formula & space group & method & electron effective mass for density of states calculations [mₑ] & conduction-band effective DOS at room temperature [cm⁻³] & energy separation to the next conduction band [eV] & effective mass (holes) [mₑ] & density of states effective mass of holes [mₑ] & N_v at room temperature [cm⁻³] \\
\hline
cesium sodium thallium fluoride (CsNa₂TlF₆) & R3 & r2SCAN & 0.87 & 2.1e+19 & 4.96 & 25 & 28 & 3.8e+21 \\